DFT results

crystal  space group  theory  remark  top zone-centre optical mode [cm^-1]
SrTe2F10  C2/c  r2SCAN+rVV10  without LO-TO splitting  621